Q: What does r²SCAN give for BaSr2Ca (space group Pmm2, No. 25)?
A: The shear elastic modulus is 5.1 GPa, the tensile modulus is 13.4 GPa, the Poisson's ratio ν is 0.31, the ρ_calc is 2.65 g cm⁻³, the bulk modulus B is 11.6 GPa and the universal anisotropy index A^U is 9.1.